DFT (r2SCAN) gives MnPd₉Ag₂ (P4/mmm) a shortest Mn–Pd distance of 2.74 Å, a nearest-neighbour spacing d(Pd–Pd) of 2.74 Å and a shortest Pd–Ag distance of 2.78 Å.